Q: What does GGA-PBEsol give for trigonal La2Pd2Pt2Ga3Al3 in P-3m1?
A: The volume of the unit cell is 217.2 Å³ and the number of formula units Z is 1.

Q: What does r²SCAN give for orthorhombic GdAg4Ge2 in Cmmm?
A: The volume of the unit cell is 268.0 Å³ and the number of atoms in the cell is 14.

Task: estimate the PET-OMAD-S (machine-learned potential) result for tetragonal CaCrO4 in I4_1/amd.
Answer: volume of the unit cell (Z = 4) 323.4 Å³

Q: What does rigid-ion Morse (force field) give for tetragonal Mg7MnO8 in P4/mmm?
A: The volume of the unit cell (Z = 1) is 155.3 Å³.

Task: estimate the r²SCAN-L result for FrPtH2 in Cmcm.
Answer: volume of the unit cell 369.9 Å³, number of formula units Z 4 and volume per atom 23.12 Å³

Task: estimate the MACE-MPA-0 (machine-learned potential) result for tetragonal YNiP2 in I-4m2.
Answer: volume of the unit cell 135.3 Å³ and number of atoms in the cell 8

Task: estimate the MACE-MPA-0 (machine-learned potential) result for triclinic Ca2CrN3 in P-1.
Answer: volume of the unit cell (12 atoms) 165.9 Å³

Q: What does GGA-PBEsol give for tetragonal Mo3Ta5 in P4/mmm?
A: The volume of the unit cell is 132.7 Å³ and the number of atoms in the cell is 8.

Task: estimate the r²SCAN+rVV10 result for monoclinic TlP6I in C2.
Answer: volume of the unit cell 816.3 Å³ and number of atoms in the cell 32

Q: What does r²SCAN give for CuGaGe2P4 in I-4?
A: The volume of the unit cell (16 atoms) is 309.6 Å³.

Task: estimate the PBE+D3(BJ) result for TaMoS4 in P-6m2.
Answer: volume of the unit cell 108.2 Å³ and number of atoms in the cell 6

Task: estimate the LDA result for rhombohedral CaPtGe2 in R-3m.
Answer: volume of the unit cell (hexagonal axes, 12 atoms) 228.7 Å³ and volume per atom 19.06 Å³

Q: What does r²SCAN give for tetragonal NiPd12Zn3 in P4/mmm?
A: The volume of the unit cell (16 atoms) is 230.1 Å³.

Task: estimate the r²SCAN result for monoclinic CrMnSi2 in P2_1.
Answer: volume of the unit cell (Z = 2) 95.12 Å³

Task: estimate the r²SCAN result for SmTiO2N in P21.
Answer: volume of the unit cell (Z = 4) 235.6 Å³

Task: estimate the PET-OMAD-S (machine-learned potential) result for orthorhombic Au3In4 in Cmmm (remark: doubtful: it relaxed to a cell whose proportions differ from the given one's by over 8%).
Answer: volume of the unit cell (Z = 2) 312.4 Å³

Task: estimate the GGA-PBEsol result for FrAlPo2 in C2/c.
Answer: volume of the unit cell 679.0 Å³ and number of formula units Z 4

Task: estimate the r²SCAN result for rhombohedral Ti5CN3 in R3m.
Answer: volume of the unit cell (hexagonal axes, Z = 12) 1152 Å³

Q: What does r²SCAN+rVV10 give for trigonal InGaS in P3m1?
A: The volume of the unit cell is 149.9 Å³ and the number of formula units Z is 2.

Q: What does optB86b-vdW give for Ge2As2Se5 in P-3m1?
A: The volume of the unit cell is 204.8 Å³ and the number of formula units Z is 1.

Task: estimate the r²SCAN result for AgCu in P4/mmm.
Answer: volume of the unit cell 28.82 Å³ and number of formula units Z 1

Task: estimate the LDA result for rhombohedral ordered AgIn1.5Al1.5 in R32.
Answer: volume of the unit cell (hexagonal axes) 461.7 Å³ and number of atoms in the cell 24

Q: What does PBE+D3 give for tetragonal As2O2BrI in P4mm?
A: The volume of the unit cell is 117.5 Å³ and the number of atoms in the cell is 6.

Task: estimate the r²SCAN+SOC result for CsH2SI in Pmma.
Answer: volume of the unit cell (10 atoms) 352.8 Å³ and volume per atom 35.28 Å³